compound  space group  theory  result
N4Ta3Zr5  P4mm, tetragonal  DFT-r2SCAN  volume of the unit cell (Z = 1) 174.8 Å³
Co2MnTi  Fm-3m, cubic  DFT-PBEsol  volume of the unit cell (Z = 4) 190.0 Å³; volume per atom 11.88 Å³
Ag4PdCoSn2  Pm  SevenNet-l3i5 (machine-learned potential)  volume of the unit cell 141.4 Å³; number of formula units Z 1; volume per atom 17.68 Å³
Ag2Ga3Sc6Sn  I4mm, tetragonal  MACE-MPA-0 (machine-learned potential)  volume of the unit cell 479.7 Å³; number of formula units Z 2; volume per atom 19.99 Å³
cadmium diphosphide  I4122, tetragonal  SevenNet-0 (machine-learned potential)  volume of the unit cell (Z = 4) 279.4 Å³
KLiZrF6  P312  PET-MAD-S 1.6 (machine-learned potential)  volume of the unit cell 143.3 Å³; number of atoms in the cell 9
Ge11Si  P3m1, trigonal  DFT-PBEsol  volume of the unit cell 273.9 Å³; number of atoms in the cell 12; volume per atom 22.83 Å³
WPd12  Im-3  DFT-r2SCAN  volume of the unit cell (26 atoms) 402.9 Å³; volume per atom 15.50 Å³
Br6RuTl2  C2/m, monoclinic  r2SCAN+rVV10  volume of the unit cell (Z = 2) 524.0 Å³; volume per atom 29.11 Å³
C2H6Cl2SO  P21  PBEsol+D3  volume of the unit cell (Z = 2) 284.9 Å³
HfNb2O8Zr  P422, tetragonal  DFT-PBE  volume of the unit cell 134.0 Å³; number of formula units Z 1
Ga3In5Te8  Pm, monoclinic  DFT (LDA)  volume of the unit cell 436.9 Å³; number of formula units Z 1